Calculated properties

When V5Al2C3 in R-3m is calculated with r2SCAN meta-GGA, the mass density is 5.08 g/cc, the ΔE vs. competing phases is 3 meV atom⁻¹, the cohesive energy per atom is 5.94 eV atom⁻¹ and the total DOS at the Fermi energy is 0.50 per eV per atom. We ran r2SCAN meta-GGA on type-I clathrate Pd3Ba4Si20 and found that its mass density is 4.24 g/cc, its ΔE vs. competing phases is 13 meV atom⁻¹, its cohesive energy per atom is 4.55 eV atom⁻¹ and its total DOS at the Fermi energy is 0.35 per eV per atom. We ran r2SCAN meta-GGA on MoWO5 in Amm2 and found that its mass density is 6.471 g/cc, its mean nearest-neighbour distance is 1.898 Å, its a is 3.790 Å, its cell parameter along the b axis is 3.744 Å, its cell length c is 13.01 Å and its mean distance between the Mo site and its first-shell neighbors is 1.895 Å. We ran r2SCAN meta-GGA on Cu2MgInS4 in I-42m and found that its mass density is 3.97 g/cc. We ran r2SCAN+rVV10 on glassy 49.6Ta2O5–21.4Bi2O3–15.4ZnO–13.7TiO2 (mol%) (remark: a learned potential made the glass) and found that its ρ is 7.59 g/cc. When glassy As28Sb8Te40Se24 is calculated with r2SCAN+rVV10 (remark: a learned potential made the glass), the ρ is 5.23 g/cc. When MoVNb2 in P4/mmm is calculated with r2SCAN meta-GGA, the mass density is 8.532 g/cc, the mean nearest-neighbour distance is 2.758 Å, the a is 3.189 Å, the cell length c is 6.368 Å and the mean bond length between the V site and its 8 nearest neighbours is 2.755 Å. We ran r2SCAN+rVV10 on NaTeOF5 in P4/n and found that its mass density is 3.80 g/cc, its ΔE vs. competing phases is 71 meV atom⁻¹ and its cohesive energy per atom is 3.53 eV atom⁻¹. We ran DFT (PBEsol) on AlZn11Pt4 in I4/mmm and found that its mass density is 11.44 g/cc, its ΔE vs. competing phases is 64 meV atom⁻¹ and its total DOS at the Fermi energy is 0.28 per eV per atom. When Ga3AgAs2Te2 in P-4m2 is calculated with r2SCAN meta-GGA, the mass density is 5.652 g/cc, the mean nearest-neighbour distance is 2.554 Å, the a is 4.140 Å, the cell length c is 12.38 Å and the mean bond length between the Ga site and its 4 nearest neighbours is 2.532 Å. We ran r2SCAN+D3(BJ) on BiCa2SbSe4F2 in Imma and found that its mass density is 5.534 g/cc, its mean nearest-neighbour distance is 2.561 Å, its a is 5.661 Å, its cell parameter along the b axis is 5.665 Å, its cell length c is 28.62 Å and its average distance from Bi to its 5 nearest neighbors is 2.829 Å. We ran r2SCAN meta-GGA on MoNb3 in Immm and found that its mass density is 8.972 g/cc, its mean nearest-neighbour distance is 2.787 Å, its a is 3.250 Å, its cell parameter along the b axis is 4.553 Å, its cell length c is 9.374 Å and its mean distance between the Nb site and its first-shell neighbors is 2.963 Å. When Al2Ge5O13 in C2/c is calculated with r2SCAN+rVV10, the mass density is 5.75 g/cc, the ΔE vs. competing phases is 26 meV atom⁻¹ and the cohesive energy per atom is 5.49 eV atom⁻¹. When Ni2Cu3Pd2 in R3m is calculated with r2SCAN meta-GGA, the mass density is 9.975 g/cc, the mean nearest-neighbour distance is 2.518 Å, the a is 2.627 Å, the cell length c is 43.54 Å and the mean bond length between the Cu site and its 12 nearest neighbours is 2.595 Å. When amorphous As21Ga14Se65 is calculated with a learned potential, the ρ is 4.393 g/cc, the number density n is 34.432 atoms/nm³ and the mean coordination number (MCN) is 2.570. We ran r2SCAN meta-GGA on NiMoSi in Pnma and found that its mass density is 8.06 g/cc, its ΔE vs. competing phases is 29 meV atom⁻¹, its cohesive energy per atom is 5.47 eV atom⁻¹ and its total DOS at the Fermi energy is 0.55 per eV per atom.